First-principles data

With r²SCAN, we obtain for orthorhombic Sc-Al compound Sc3Al5 (space group Cmcm, orthorhombic) a N_3d(EF) of Sc in states/(eV·Sc atom) of 0.79 and a N_3p(EF) of Al in states/(eV·Al atom) of 0.26.

Calculations on orthorhombic Ca2PtGeSi2 (space group Fmmm, orthorhombic) with r²SCAN yield a N_3d(EF) of Ca in states/(eV·Ca atom) of 0.25, a N_5d(EF) of Pt in states/(eV·Pt atom) of 0.21, a N_4s(EF) of Ge in states/(eV·Ge atom) of 0.007, a N_4p(EF) of Ge in states/(eV·Ge atom) of 0.38 and a N_3p(EF) of Si in states/(eV·Si atom) of 0.32.